Simulation summary

| Compound | Space group | Case | Method | Result |
|---|---|---|---|---|
| ordered Ta0.75Nb0.25W | Cmmm | - | PBEsol+DMFT | maximum long-time d-shell magnetic moment in the paramagnetic phase 0.061 μ_B; max. d-shell μ_inst 1.700 μ_B; quasi-particle mass in units of the bare band mass 1.008 |
| LiFeF4 | Cmmm | +1.6% strain along [100], no Poisson relaxation | PBEsol+DMFT | maximum long-time d-shell magnetic moment in the paramagnetic phase 4.809 μ_B; max. d-shell μ_inst 4.827 μ_B |
| Nb2Co2GaBi | I-42d | - | PBEsol+DMFT | maximum long-time d-shell magnetic moment in the paramagnetic phase 0.041 μ_B; max. d-shell μ_inst 1.737 μ_B |
| WNi4Al | F-43m | same cell size and shape as WMn4Al | PBEsol+DMFT | maximum long-time d-shell magnetic moment in the paramagnetic phase 0.098 μ_B; max. d-shell μ_inst 1.037 μ_B; quasi-particle mass in units of the bare band mass 1.367 |
| CoPS | Pca2_1 | substitutional Fe on the Co site, 1/8 substitution | PBEsol+DMFT | maximum long-time d-shell magnetic moment in the paramagnetic phase 1.145 μ_B; max. d-shell μ_inst 1.788 μ_B |
| Fe3Pt | Pmmn | - | PBEsol+DMFT | maximum long-time d-shell magnetic moment in the paramagnetic phase 1.291 μ_B; max. d-shell μ_inst 2.205 μ_B; quasi-particle mass in units of the bare band mass 2.644 |
| CoPtZn2(110) surface | Fm-3m | 4.2 Å thick | PBEsol+DMFT | maximum long-time d-shell magnetic moment in the paramagnetic phase 1.421 μ_B; max. d-shell μ_inst 1.725 μ_B; quasi-particle mass in units of the bare band mass 5.893 |
| TiVAlN | P-6m2 | - | PBEsol+DMFT | maximum long-time d-shell magnetic moment in the paramagnetic phase 0.316 μ_B; max. d-shell μ_inst 1.856 μ_B; quasi-particle mass in units of the bare band mass 1.322 |
| MnFeSn | Pnma | - | PBEsol+DMFT | maximum long-time d-shell magnetic moment in the paramagnetic phase 3.271 μ_B; max. d-shell μ_inst 3.474 μ_B |
| Nb2Fe2In | P4/mbm | - | PBEsol+DMFT | maximum long-time d-shell magnetic moment in the paramagnetic phase 0.341 μ_B; max. d-shell μ_inst 1.780 μ_B; quasi-particle mass in units of the bare band mass 1.386 |
| LiMnBi | P4/nmm | - | PBEsol+DMFT | maximum long-time d-shell magnetic moment in the paramagnetic phase 4.694 μ_B; max. d-shell μ_inst 4.728 μ_B |
| Co3Ni2AgIn2 | R3m | on the lattice of Pd3Ni2AgIn2 | PBEsol+DMFT | maximum long-time d-shell magnetic moment in the paramagnetic phase 1.401 μ_B; max. d-shell μ_inst 1.761 μ_B; quasi-particle mass in units of the bare band mass 4.701 |
| HfNi2Si2 | I4/mmm | - | PBEsol+DMFT | maximum long-time d-shell magnetic moment in the paramagnetic phase 0.046 μ_B; max. d-shell μ_inst 0.963 μ_B; quasi-particle mass in units of the bare band mass 1.132 |
| Mn3NiAl4 | Fmmm | - | PBEsol+DMFT | maximum long-time d-shell magnetic moment in the paramagnetic phase 2.534 μ_B; max. d-shell μ_inst 2.929 μ_B |
| TaNiPt | Amm2 | 1/1 SL | PBEsol+DMFT | maximum long-time d-shell magnetic moment in the paramagnetic phase 0.061 μ_B; max. d-shell μ_inst 1.038 μ_B; quasi-particle mass in units of the bare band mass 1.123 |
| Mn3FeNi2Ge2 | Fmmm | - | PBEsol+DMFT | maximum long-time d-shell magnetic moment in the paramagnetic phase 2.962 μ_B; max. d-shell μ_inst 3.260 μ_B |